We ran r²SCAN on Zr2Mn3Ni [R-3m] and found that its Mn quadrupolar coupling constant CQ (absolute value) is 25.8 MHz, its highest NQR transition frequency for Mn is 7.74 MHz, its Vzz(Ni) is -2.61 ×10²¹ V/m², its nickel electric field gradient (EFG) asymmetry parameter is 0.00, its Ni quadrupolar coupling constant CQ (absolute value) is 10.2 MHz and its highest NQR transition frequency for Ni is 5.11 MHz.
When Na3USb3Se8 [R-3m] is calculated with r²SCAN+rVV10, the Sb quadrupolar coupling constant CQ (absolute value) is 39.8 MHz and the highest NQR transition frequency for Sb is 11.0 MHz.
We ran r²SCAN+rVV10 on NbLiRb2S4 [Fddd, orthorhombic] and found that its Li quadrupolar coupling constant CQ (absolute value) is 0.030 MHz, its highest NQR transition frequency for Li is 0.017 MHz, its Vzz(Nb) is -3.41 ×10²¹ V/m², its niobium electric field gradient (EFG) asymmetry parameter is 0.48, its Nb quadrupolar coupling constant CQ (absolute value) is 26.4 MHz and its highest NQR transition frequency for Nb is 4.31 MHz.
When V2CoTe6 [C2/m, monoclinic] is calculated with r²SCAN+rVV10, the V quadrupolar coupling constant CQ (absolute value) is 4.76 MHz and the highest NQR transition frequency for V is 1.01 MHz.
When In2Sr4N [I41/amd, tetragonal] is calculated with r²SCAN, the N quadrupolar coupling constant CQ (absolute value) is 0.329 MHz and the highest NQR transition frequency for N is 0.247 MHz.
When CrCu2SiS4 [I-42m, tetragonal] is calculated with r²SCAN, the S quadrupolar coupling constant CQ (absolute value) is 14.8 MHz and the highest NQR transition frequency for S is 7.41 MHz.
We ran r²SCAN+rVV10 on ZnS2O6F2 [P-3, trigonal] and found that its S quadrupolar coupling constant CQ (absolute value) is 13.2 MHz, its highest NQR transition frequency for S is 6.61 MHz, its Vzz(O) is 13.8 ×10²¹ V/m², its oxygen electric field gradient (EFG) asymmetry parameter is 0.18, its O quadrupolar coupling constant CQ (absolute value) is 8.56 MHz and its highest NQR transition frequency for O is 2.55 MHz.
We ran r²SCAN on GaIr2BaGe [P4/nmm, tetragonal] and found that its Ga quadrupolar coupling constant CQ (absolute value) is 0.194 MHz, its highest NQR transition frequency for Ga is 0.097 MHz, its Vzz(Ge) is -2.20 ×10²¹ V/m², its germanium electric field gradient (EFG) asymmetry parameter is 0.00, its Ge quadrupolar coupling constant CQ (absolute value) is 10.4 MHz and its highest NQR transition frequency for Ge is 1.74 MHz.
When PdCa4Ba [P21/m, monoclinic] is calculated with r²SCAN, the Pd quadrupolar coupling constant CQ (absolute value) is 93.4 MHz and the highest NQR transition frequency for Pd is 27.4 MHz.
When ThLa2K3S6 [C2/m, monoclinic] is calculated with r²SCAN+rVV10, the Th quadrupolar coupling constant CQ (absolute value) is 895 MHz and the highest NQR transition frequency for Th is 261 MHz.
When Rh3MnSr2Sb4 [P-4m2, tetragonal] is calculated with r²SCAN, the Mn quadrupolar coupling constant CQ (absolute value) is 11.1 MHz and the highest NQR transition frequency for Mn is 3.34 MHz.
When ZrSc2YO [P4/mmm, tetragonal] is calculated with r²SCAN, the O quadrupolar coupling constant CQ (absolute value) is 0.431 MHz and the highest NQR transition frequency for O is 0.128 MHz.
We ran r²SCAN on Ag6ZrSc2 [C2/m, monoclinic] and found that its Zr quadrupolar coupling constant CQ (absolute value) is 8.38 MHz and its highest NQR transition frequency for Zr is 2.24 MHz.
We ran r²SCAN+rVV10 on Rb2S2 [Immm] and found that its S quadrupolar coupling constant CQ (absolute value) is 47.2 MHz and its highest NQR transition frequency for S is 23.6 MHz.
When MnLaBaTe4 [P21/m, monoclinic] is calculated with r²SCAN+rVV10, the La quadrupolar coupling constant CQ (absolute value) is 20.4 MHz, the highest NQR transition frequency for La is 4.28 MHz, the Vzz(Mn) is 4.58 ×10²¹ V/m², the manganese electric field gradient (EFG) asymmetry parameter is 0.28, the Mn quadrupolar coupling constant CQ (absolute value) is 36.6 MHz and the highest NQR transition frequency for Mn is 10.8 MHz.
We ran r²SCAN on Ca2Pt3ZnAl4 [P-4m2] and found that its Zn quadrupolar coupling constant CQ (absolute value) is 1.04 MHz and its highest NQR transition frequency for Zn is 0.313 MHz.